Computed values

## Ni4Zr2HfGe4 (Immm), -1% uniaxial strain along [100]
r²SCAN results
longest Hf–neighbour distance in the first coordination sphere: 2.754 Å
mean lateral strain ε_lat: 0.291 %